r2SCAN+rVV10 with HSE06 band edges predicts that a substitutional F impurity at the Se site (FSe) in chalcopyrite silver gallium diselenide (at the allowed chemical potentials that minimize its formation energy) has a formation energy with Fermi level in mid gap of 1.49 eV.
r2SCAN+rVV10 with HSE06 band edges gives a substitutional I impurity at the Se site (ISe) in Ga2TeSe4 (I4/m, no. 87) (at the allowed chemical potentials that minimize its formation energy) (remark: further charges may be stable) a formation energy with Fermi level in mid gap of 1.87 eV.
r2SCAN with HSE06 band edges predicts that a substitutional Y impurity at the Ca site (YCa) in Ca4P6O19 (P-1, no. 2) (2i, frac. coords. 0.1 0.65 0.33, growth conditions minimizing the defect's E_form) has a formation energy with Fermi level in mid gap of 0.49 eV.
r2SCAN with HSE06 band edges gives interstitial O in Hf3TiO8 (P-1) (in the growth that favours it most) a formation energy with Fermi level in mid gap of 2.72 eV.
r2SCAN with HSE06 band edges gives an interstitial Li atom (Li_{i}) in tetragonal palladium(II) sulfide (at the allowed chemical potentials that minimize its formation energy) a formation energy with Fermi level in mid gap of 0.20 eV.
r2SCAN with HSE06 band edges gives interstitial O (O_{i}) in Zn3Mo2O9 (P21/m, no. 11) (at the allowed chemical potentials that minimize its formation energy) a formation energy with Fermi level in mid gap of 2.36 eV.
r2SCAN with HSE06 band edges gives Ag on the Te site (AgTe) in ordered AgTe0.5S1.5 (Cc, no. 9) (at the allowed chemical potentials that minimize its formation energy) a formation energy with Fermi level in mid gap of 1.56 eV.
r2SCAN with HSE06 band edges gives a substitutional O impurity at the F site (OF) in BaInGaF6 (P3m1, no. 156) (Wyckoff position 3d (0.83, 0.17, 0.47), growth conditions most favorable for the defect) a formation energy with Fermi level in mid gap of 0.61 eV.